First-principles data

crystal	symmetry	theory	result
orthorhombic Cs2Hg3Te2Se2	Iba2	GGA-PBE	volume of the conventional unit cell (Z = 4) 1373 Å³
orthorhombic V5Ag	Cmmm	r²SCAN	unit cell volume 166.4 Å³; number of atoms in the cell 12
monoclinic WMo5N6	C2/m	GGA-PBE	unit cell volume (24 atoms) 242.6 Å³
ZrTaV2GeSi	Pm	PET-OMat-S (machine-learned potential)	unit cell volume (12 atoms) 190.1 Å³
Sn4SSe4Te3	Pm	rVV10	unit cell volume 364.3 Å³; number of atoms in the cell 12
Fe4PS3	P4mm	r²SCAN	volume of the unit cell (Z = 1) 154.4 Å³; volume per atom 19.30 Å³
LaZnGe2	Cmcm	r²SCAN	conventional cell volume 344.3 Å³; number of atoms in the cell 16
monoclinic BiSI	P2_1/m	SCAN+rVV10	unit cell volume 209.2 Å³; number of formula units Z 2
monoclinic LiN3	C2/m	GGA-PBEsol	unit-cell volume 85.10 Å³; number of formula units Z 2; volume per atom 10.64 Å³
rhombohedral Cd2Hg2STe3	R3m	PET-MAD-S 1.6 (machine-learned potential)	volume of the conventional unit cell (hexagonal axes) 789.7 Å³; number of atoms in the cell 24
trigonal CdSnTeO6	P312	r²SCAN+rVV10	unit cell volume (9 atoms) 114.8 Å³; volume per atom 12.75 Å³
cubic Ni3Si	Fm-3m	GGA-PBE	cell volume V 174.1 Å³; number of formula units Z 4